First-principles data

1. Zn2GaO2N (Cmc21): r²SCAN work of adhesion to Ag(111) by r2SCAN 0.65 J/m², energy of the interface with Ag(111) by r2SCAN 1.20 J/m², wetting ratio with Ag(111) by r2SCAN 0.36